HSE06 run on tetragonal Al2STe2 (I4_1md) finished: unit cell volume (Z = 4) = 688.8 Å³, volume per atom = 34.44 Å³
PET-MAD-S 1.6 (machine-learned potential) run on trigonal Sn2HgSeTe2 (P-3m1) finished: unit cell volume (6 atoms) = 176.3 Å³, volume per atom = 29.38 Å³
PBEsol run on trigonal RbCsZn2As2 (P-3m1) finished: unit cell volume = 172.5 Å³, number of atoms in the cell = 6
r2SCANh run on tetragonal Cu2WS4 (P-42c) finished: unit cell volume (Z = 2) = 320.0 Å³
r2SCAN+U run on orthorhombic V3O5 (Cmcm) finished: unit cell volume = 358.1 Å³, number of formula units Z = 4
r2SCAN+rVV10 run on rhombohedral WSi2N4 (R3m) finished: unit cell volume (hexagonal axes) = 215.9 Å³, number of formula units Z = 3
SCAN+rVV10 run on hexagonal BiTeF (P6_3mc) finished: unit cell volume (Z = 2) = 159.5 Å³, volume per atom = 26.58 Å³
r2SCAN+rVV10 run on monoclinic KTaCl6 (C2/m) finished: unit cell volume = 920.6 Å³, number of formula units Z = 4
MACE-MPA-0 (machine-learned potential) run on orthorhombic FeCoNi4 (Pmm2) finished: unit cell volume = 66.69 Å³, number of formula units Z = 1
LDA run on CsCl-type CoSi finished: unit cell volume = 20.36 Å³, number of formula units Z = 1
SevenNet-l3i5 (machine-learned potential) run on tetragonal MgZrNi2 (P4/mmm) finished: unit cell volume = 63.74 Å³, number of atoms in the cell = 4
revPBE+D3 run on FeSi-type CrSi finished: unit cell volume (8 atoms) = 91.92 Å³